DFT results

crystal, space group, theory, remark, enthalpy of formation [eV atom⁻¹]
AuCd-type NbPt, -, r2SCAN meta-GGA, -, -0.7
Ga₅N₃P₂, R3m, r2SCAN meta-GGA, -, -0.3
ZnTiMoO₆, P4̄2₁m, r²SCANh, -, -2.4
HoBe₃As₃, R3̄, r2SCAN meta-GGA, -, -0.7
Mn₆FeGaC₂, Fm3̄m, rMS-RPBEl, doubtful: it includes the strain energy of another functional's geometry, 0.0
L12 LaPd3, Pm-3m, RPBE, -, -0.8
Co₂Ge, P6̄2m, r2SCAN meta-GGA, -, 0.0
Cu2CoTeO6, I212121, r²SCAN+U+rVV10, -, -1.1